Simulation summary

formula & space group & method & formation energy [eV per atom] \\
\hline
PdBi3 & Im-3 & DFT (r2SCAN) & -0.13 \\